First-principles data

* AlGaMgTe4 (I-4): HSE06 calculated band gap 2.15 eV
* Al4IrCoTi4 (P-1): LDA density of states within about 0.4 eV of the Fermi level 0.875 states/eV per atom, largest spin moment on one atom 0.000 μB
* a-Si0.05B0.6N0.27H0.08 (2.475 g/cc): r2SCAN+rVV10 (remark: a learned potential made the glass; this method failed its lab check; its conductivities tend to be low) Allen-Feldman thermal conductivity at 300 K 1.42 W/(m K), thermal diffusivity at 300 K 0.608 mm²/s
* AuNi4Tb(110) slab (F-43m), terminated by half a layer of Ni, with TbNi2Au beneath: r2SCAN outer atoms move out from slab middle (Ni) -0.21 Å
* alpha-Bi2O3 (P2_1/c), conduction electrons: HSE06 + SOC highest power factor over relaxation time (300 K) 12 ×10¹⁰ W/(m K² s), highest power factor over relaxation time (600 K) 28 ×10¹⁰ W/(m K² s), highest power factor over relaxation time (900 K) 36 ×10¹⁰ W/(m K² s)
* TbLi3As2 (P-3m1): r2SCAN (remark: 4f levels left out) energy above hull 0.0 meV/atom, density 5.21 g/cm³
* CuRh2W (Fmmm): rVV10 density of states within about 0.4 eV of the Fermi level 0.496 states/eV per atom
* Ir9RhW2 (P4/mmm): r2SCAN resistivity times mean free path along worst axis 17.7 ×10⁻¹⁶ Ω m²
* NaYPO4F (C2/m), sodium-site magnesium (MgNa), optimal growth conditions for forming the defect: r2SCAN with HSE06 band edges formation energy with Fermi level in mid gap 1.20 eV
* In4NP3 (Pmm2): PET-OMat-S (machine-learned potential) lowest optical phonon at the zone centre (negative if imaginary) 56.84 cm⁻¹
* NiSrF4 (P2_1/c): r2SCAN+U largest spin moment within a sphere 1.74 μB, mean spin splitting in the top 1 eV of filled states 0.011 eV, mean spin splitting in the bottom 1 eV of empty states 0.005 eV, best other order less best altermagnet 0.0 meV per magnetic atom
* In2Pd2Sc (P-3m1): r2SCAN resistivity times mean free path along worst axis 22.6 ×10⁻¹⁶ Ω m²
* BaRu2Si2 (Fddd): r2SCAN, with independent particles film's extinction coefficient k at 193 nm 1.57, film's refractive index n at 193 nm 1.81, thickness for an optical density of 3 at 193 nm 68 nm
* Mn3O2F4 (P-1): r2SCAN+U formation energy -2.54 eV per atom
* CuY3SiSe7 (P6_3): HSE06 calculated band gap 2.43 eV
* AlInO2 (R-3m): r2SCAN shear modulus 101 GPa, Young's modulus 253 GPa
* AlGaP2 (P-4m2), gallium-site silicon (SiGa), optimal growth conditions for forming the defect: r2SCAN with HSE06 band edges formation energy with Fermi level at valence band top (charge +1) -1.09 eV, formation energy with Fermi level at valence band top (charge 0) 1.14 eV, formation energy with Fermi level at valence band top (charge -1) 3.72 eV
* AlTa4C3 MAX phase: r2SCAN formation energy -0.65 eV per atom
* CuW8 (I4/mmm): EAM (force field) lowest optical phonon at the zone centre (negative if imaginary) 108.7 cm⁻¹
* MgAs2Se4 (C2/m): r2SCAN electron mass (along c) 0.13 m_e, electron mass (along b) 0.14 m_e, electron mass (normal to the bc plane) 0.73 m_e
* GaCo3Ta2 (P6_3/mmc): r2SCAN magnetisation 0.89 T, spin polarisation at Fermi level 11 %
* IrLaSbO6 (P312), oxygen-site nitrogen (NO), sublattice concentration 1/18: HSE06 net spin moment of the cell 2 μB, largest spin moment on one atom 0.707 μB
* Sc4C2TeSe (P-6m2): r2SCAN wavelength (dip in reflectance) 420 nm, reflectance (dip in reflectance) 30 %
* tetragonal MgF2 (110)/orthorhombic Ba2ZnBi2 (011) stack, fit 2: r2SCAN+rVV10 with HSE06 band edges valence offset (film less substrate) -7.92 eV, conduction offset (film less substrate) 1.68 eV